First-principles data

tetragonal AlCu2Sc3 (space group No. 123), neutral aluminum-on-scandium antisite (Al_Sc) (8-fold site), 24-atom simulation cell / DFT-r2SCAN / mean outward displacement of first-shell atoms from the defect site: -0.104 Å / maximum change in position of a host atom: 0.110 Å
tetragonal Ag4Pd2Ca (space group No. 139), neutral silver monovacancy (V_Ag), 28-atom simulation cell / DFT-r2SCAN / mean outward displacement of first-shell atoms from the defect site: -0.142 Å / maximum change in position of a host atom: 1.198 Å
hexagonal Sn4Ir6La (space group No. 187), neutral tin monovacancy (V_Sn) (6-fold site), 33-atom simulation cell / DFT-r2SCAN / mean outward displacement of first-shell atoms from the defect site: -0.108 Å / maximum change in position of a host atom: 0.493 Å
HfAuAl (space group P-6m2), neutral Au-on-Hf antisite, 36-atom cell / DFT-r2SCAN / mean outward displacement of first-shell atoms from the defect site: -0.022 Å / maximum change in position of a host atom: 0.226 Å
triclinic HgCd6Te7 (space group No. 1), neutral cadmium monovacancy (V_Cd) (site 1 of 6), 28-atom simulation cell / DFT-r2SCAN / mean outward displacement of first-shell atoms from the defect site: -0.235 Å / maximum change in position of a host atom: 0.266 Å
LiSrBi (space group Pnma), neutral Bi vacancy, 24-atom cell / DFT-r2SCAN / mean outward displacement of first-shell atoms from the defect site: 0.049 Å / maximum change in position of a host atom: 0.142 Å
tetragonal Mn4V2GeSi (space group No. 123), neutral vanadium monovacancy (v_V) (site 1 of 2), 32-atom simulation cell / DFT-PBEsol / mean outward displacement of first-shell atoms from the defect site: -0.066 Å / maximum change in position of a host atom: 0.067 Å
monoclinic AlGa3P2As2 (space group No. 6), neutral aluminum-on-gallium antisite (Al_Ga) (site 2 of 3), 32-atom simulation cell / DFT-r2SCAN / mean outward displacement of first-shell atoms from the defect site: 0.000 Å / maximum change in position of a host atom: 0.004 Å
Pb7S5SeTe (space group Cm), neutral S vacancy (site 2 of 5), 42-atom cell / DFT-HSE06 / mean outward displacement of first-shell atoms from the defect site: -0.071 Å / maximum change in position of a host atom: 0.107 Å
orthorhombic TaTe5 (space group No. 63), neutral tellurium monovacancy (V_Te) (6-fold site), 36-atom simulation cell / r2SCAN+D3(BJ) / mean outward displacement of first-shell atoms from the defect site: -0.195 Å / maximum change in position of a host atom: 0.414 Å
orthorhombic Ga5Ag2Mg (space group No. 55), neutral silver monovacancy (V_Ag), 32-atom simulation cell / DFT-PBEsol / mean outward displacement of first-shell atoms from the defect site: -0.118 Å / maximum change in position of a host atom: 0.902 Å
TiTa2NbC3 (space group R3m), neutral Ta-on-Nb antisite, 28-atom cell / DFT-r2SCAN / mean outward displacement of first-shell atoms from the defect site: -0.009 Å / maximum change in position of a host atom: 0.014 Å